Calculated properties

Task: estimate the r2SCAN meta-GGA result for hexagonal Al3AuZr3Si2 (space group P-62m).
Answer: bare plasma frequency ω_pl 2.04 eV, Fermi-surface rms average of v_F 2.13 ×10⁵ m/s, ρ_0 × λ 31.6 ×10⁻¹⁶ Ω m², minimum plasma frequency 1.98 eV, largest principal value of ω_p 2.14 eV and ρλ product along the best axis 25.2 ×10⁻¹⁶ Ω m²

Task: estimate the r2SCAN+U result for tetragonal MnMg3O4 (space group I4/mmm).
Answer: cell volume per atom 9.8 Å^3/atom